| compound | space group | system | method | result |
|---|---|---|---|---|
| As₂Cu₂O₄Te₂Y | C2/m | - | r2SCAN | DOS at the Fermi level 0.18 per eV per atom |
| Mg₃NP | P4/mbm | holes | HSE06 + SOC | absolute Seebeck coefficient S(T = 900 K) at doping level N = 1e+18 cm⁻³ 648 μV/K; absolute Seebeck coefficient S(T = 900 K) at doping level N = 1e+19 cm⁻³ 451 μV/K; absolute Seebeck coefficient S(T = 900 K) at doping level N = 1e+20 cm⁻³ 261 μV/K; absolute Seebeck coefficient S(T = 900 K) at doping level N = 1e+21 cm⁻³ 125 μV/K |